DFT results

orthorhombic disilicon dinitride oxide, migration of the H interstitial, charge state -1; HSE06 (remark: this method missed its lab check); migration barrier (along [0 1 0]): 0.92 eV